Simulation summary

The (100) surface of NbCoB2 in Pnma (ending in 1.5 Co (out of 2 Co) over Nb) was studied in r²SCAN, where its electron work function equals 4.45 eV.